Crystal	Symmetry	Method	Result
Ca3AuN	Pm-3m	MACE-MPA-0 (machine-learned potential)	unit cell volume 112.5 Å³; number of formula units Z 1; volume per atom 22.51 Å³
CsAs2F7	C2/m, #12	r²SCAN	cell volume V (Z = 2) 368.2 Å³
Rb6ClBr5	C2/m	PBEsol	volume of the unit cell (24 atoms) 795.2 Å³
lead metatantalate	P4/mmm, #123	PBEsol	unit cell volume (Z = 1) 124.5 Å³
ThCr2Si2-type LaCo2P2	-	PBE	volume of the unit cell (Z = 2) 160.0 Å³; volume per atom 16.00 Å³
La2MgPd2	P4/mbm, #127	r²SCAN	unit cell volume (Z = 2) 250.7 Å³
Na2Lu6Pd5Ag2	I4/mmm	r2SCAN+rVV10	unit-cell volume (30 atoms) 638.1 Å³
SrZnPd4	Cmmm, #65	HSE06	unit cell volume (Z = 2) 222.1 Å³; volume per atom 18.50 Å³